First-principles data

C2H6Te6 (P21/c, no. 14)
functional: rVV10
unit cell volume (28 atoms): 606.9 Å³
volume per atom: 21.67 Å³

ZrRhNiCu (Pmmm, no. 47)
functional: SG4
unit cell volume: 55.23 Å³
number of formula units Z: 1
volume per atom: 13.81 Å³

C12H12CrO6 (R3, no. 146)
functional: HSE06+D3(BJ)
unit cell volume (hexagonal axes, Z = 3): 926.5 Å³

RbAuICl (R3m)
functional: optPBE-vdW
remark: doubtful: it relaxed to a cell whose proportions differ from the given one's by over 8%
unit cell volume (hexagonal axes, Z = 3): 597.9 Å³

Ba2AgO3 (Immm, no. 71)
functional: r2SCANh
unit cell volume (12 atoms): 216.8 Å³
volume per atom: 18.07 Å³

SrLaZnRuO6 (Pc)
functional: DFT (r2SCAN)
unit cell volume: 247.8 Å³
number of atoms in the cell: 20

AlSiTe3 (C2/m, no. 12)
functional: rVV10
unit cell volume: 601.6 Å³
number of atoms in the cell: 20

Fe6ZnGa (P4/mmm)
functional: DFT (r2SCAN)
unit cell volume: 96.72 Å³
number of atoms in the cell: 8

TiNb3 (Fm-3m, no. 225)
functional: DFT (PBE)
unit cell volume: 285.6 Å³
number of atoms in the cell: 16
volume per atom: 17.85 Å³

SnPO3F (Cc, no. 9)
functional: DFT (PBEsol)
unit cell volume: 438.2 Å³
number of formula units Z: 4

Cs2KCu3F12 (C2/m)
functional: DFT (r2SCAN)
unit cell volume: 565.9 Å³
number of atoms in the cell: 36
volume per atom: 15.72 Å³

ordered ZnIn0.5Al1.5O4 (Cm, no. 8)
functional: DFT (PBEsol)
unit cell volume (28 atoms): 293.4 Å³
volume per atom: 10.48 Å³

C4H12Br4FeAs (F-43m)
functional: HSE06+D3
unit cell volume (88 atoms): 1392 Å³

PtSeS (P212121, no. 19)
functional: r2SCAN+D4
unit cell volume (12 atoms): 260.6 Å³

Nb2Os3Sn2 (R3m, no. 160)
functional: AM05
unit cell volume (hexagonal axes): 368.5 Å³
number of formula units Z: 3

PbHfO3 (Imma, no. 74)
functional: DFT (PBE)
unit cell volume (Z = 4): 285.2 Å³

HfTa3Pt8 (Immm, no. 71)
functional: MACE-MPA-0 (machine-learned potential)
unit cell volume (Z = 2): 400.6 Å³
volume per atom: 16.69 Å³

Mg2Cd3S3Se2 (Imm2)
functional: MACE-MPA-0 (machine-learned potential)
unit cell volume (20 atoms): 530.9 Å³

Sr2RuSnO6 (P4/mmm, no. 123)
functional: DFT (PBE)
unit cell volume: 131.9 Å³
number of atoms in the cell: 10
volume per atom: 13.19 Å³

AlBP2 (Pmm2, no. 25)
functional: r2SCAN+D3(BJ)
unit cell volume (Z = 4): 318.1 Å³

Cu4MoWSe8 (I-4m2)
functional: rev-vdW-DF2
unit cell volume: 665.3 Å³
number of atoms in the cell: 28

VCoGe (Pnma, no. 62)
functional: PET-OMAD-S (machine-learned potential)
unit cell volume: 149.0 Å³
number of atoms in the cell: 12

HfZr3O8 (P-42m)
functional: SevenNet-0 (machine-learned potential)
unit cell volume: 139.4 Å³
number of formula units Z: 1

Sr4SiSe2 (P63/mmc, no. 194)
functional: DFT (r2SCAN)
unit cell volume (Z = 2): 442.8 Å³

LuTiO3Cl (C2/m)
functional: optB86b-vdW
unit cell volume (24 atoms): 346.1 Å³

Mg6Si2N (Fm-3m)
functional: DFT (r2SCAN)
unit cell volume (Z = 4): 602.2 Å³

BeHCl (Immm, no. 71)
functional: r2SCAN+rVV10
unit cell volume (Z = 4): 200.2 Å³
volume per atom: 16.68 Å³

NaLiCuPS4 (I-4, no. 82)
functional: DFT (r2SCAN)
unit cell volume: 313.4 Å³
number of formula units Z: 2

Cu2In2STe3 (C2)
functional: DFT (r2SCAN)
unit cell volume: 444.7 Å³
number of formula units Z: 2

Ta2CSi (Pmm2, no. 25)
functional: SCAN
unit cell volume: 56.88 Å³
number of atoms in the cell: 4
volume per atom: 14.22 Å³

VWIrNi (Pmmm)
functional: DFT (LDA)
unit cell volume (4 atoms): 51.63 Å³

Ti6ZnSn2 (P-62m, no. 189)
functional: HSE12s
unit cell volume (Z = 1): 160.6 Å³